We ran DFT-r2SCAN on monoclinic Cd1 Mg2 Te4 Zn1 (Pm) and found that its average distance from Cd to its 4 nearest neighbors is 2.828 Å and its average distance from Zn to its 4 nearest neighbors is 2.685 Å.